DFT results

Calculations on CoAu3 (space group Pm-3m) with r2SCAN+rVV10 (remark: not the ground state; doubtful) yield a magnetic moment of 2.02 μB per formula unit.
With r2SCAN+rVV10, we obtain for monoclinic CeRb2S3 (space group C2/m) a magnetic moment of 0.00 μB per formula unit.
With PBEsol, we obtain for Na5Ni2Sn5As6 (space group P3m1) a magnetic moment of 0.00 μB per formula unit.
Calculations on monoclinic F4MgMn (space group P21/c) with r2SCAN+U yield a magnetic moment of 0.00 μB per formula unit.
Calculations on trigonal O6TeWZn (space group P3) with r2SCAN yield a magnetic moment of 0.00 μB per formula unit.
With r2SCAN, we obtain for tetragonal CsMgO4Ta (space group I-4) a magnetic moment of 0.00 μB per formula unit.
With TM, we obtain for tetragonal CeOSbTa (space group P4/nmm) (remark: another spin order may be lower) a magnetic moment of 0.68 μB per formula unit.
With PBE, we obtain for orthorhombic IrMnNi (space group Imm2) a magnetic moment of 0.00 μB per formula unit.